NiFe₂ZnN (P4/mmm) was studied in MACE-MPA-0 (machine-learned potential), where its cell volume equals 54.36 Å³ and its number of atoms in the cell equals 5.
Within r2SCAN meta-GGA, BaTa₂V₂O₁₁ (R-3m) is found to have a unit cell volume (hexagonal axes) of 755.0 Å³, a number of atoms in the cell of 48 and a volume per atom of 15.73 Å³.
BaAu2Si2 (I4/mmm) was studied in GGA-PBEsol, where its unit cell volume (10 atoms) equals 205.9 Å³.
ScPdAu₄ (C2/m) was studied in PET-OMAD-S (machine-learned potential), where its unit cell volume equals 200.8 Å³, its number of formula units Z equals 2 and its volume per atom equals 16.73 Å³.
orthorhombic perovskite SrRuO₃ was studied in HSE06 hybrid DFT, where its cell volume V (20 atoms) equals 240.6 Å³ and its volume per atom equals 12.03 Å³.
Cd2Be2SSe3 (Amm2) was studied in r2SCAN meta-GGA, where its volume of the unit cell equals 346.6 Å³ and its number of formula units Z equals 2.
Within WC, L1₀-ordered AgAu is found to have a cell volume V (2 atoms) of 34.04 Å³.
RbAgSnBi₂ (I4mm) was studied in r²SCAN+rVV10, where its conventional cell volume (Z = 2) equals 316.2 Å³.
Within GGA-PBE, Rb₂NaLuCl₆ (I4/m) is found to have a cell volume of 606.4 Å³, a number of formula units Z of 2 and a volume per atom of 30.32 Å³.
ZrSn₂Se₆ (P2₁/m) was studied in r²SCAN+rVV10, where its volume of the unit cell (36 atoms) equals 968.0 Å³.
Within r²SCAN+rVV10, SnGe₂S₃ (P2₁/m) is found to have a unit cell volume of 273.7 Å³ and a number of formula units Z of 2.
Within HSE06 hybrid DFT, K₂NaBP₂ (C2/m) is found to have a cell volume V (24 atoms) of 655.4 Å³ and a volume per atom of 27.31 Å³.
Within r2SCAN meta-GGA, Ba₂NiZn (R3m) is found to have a volume of the unit cell (hexagonal axes, Z = 3) of 429.5 Å³ and a volume per atom of 35.79 Å³.
HgGaAlTe₂Se₂ (C2) was studied in rMS-RPBEl, where its unit cell volume (Z = 2) equals 429.1 Å³.
Ga₄SnAs₂Se (I-42m) was studied in r2SCAN meta-GGA, where its unit-cell volume equals 396.5 Å³ and its number of atoms in the cell equals 16.
Within HSEsol, KNa2Zn3Sb3 (P-6m2) is found to have a unit cell volume of 254.3 Å³, a number of atoms in the cell of 9 and a volume per atom of 28.26 Å³.
Within GGA-PBEsol, LaB₃O₆ (C2/c) is found to have a cell volume V (40 atoms) of 416.8 Å³.
Within r2SCAN meta-GGA, Zr₅ScRu₂Pt₄ (I4mm) is found to have a conventional cell volume of 433.5 Å³ and a number of formula units Z of 2.
Within r2SCAN meta-GGA, Ir₂B (P2₁/m) is found to have a conventional cell volume of 74.16 Å³, a number of formula units Z of 2 and a volume per atom of 12.36 Å³.
HfScZn4 (P63mc) was studied in GGA-PBEsol, where its volume of the unit cell (12 atoms) equals 191.1 Å³ and its volume per atom equals 15.93 Å³.
perovskite PrRuO₃ was studied in r2SCAN meta-GGA, where its unit cell volume equals 248.4 Å³ and its number of formula units Z equals 4.
In₃GaP₃Sb (R3m) was studied in PBE0, where its unit cell volume (hexagonal axes, 24 atoms) equals 632.7 Å³.
Within GGA-PBE, Cd2SSe (P63mc) (remark: doubtful) is found to have a cell volume of 223.3 Å³ and a number of atoms in the cell of 8.
Within r²SCAN+U, beta-MgMoO₄ (C2/m) is found to have a unit cell volume of 642.7 Å³ and a number of formula units Z of 8.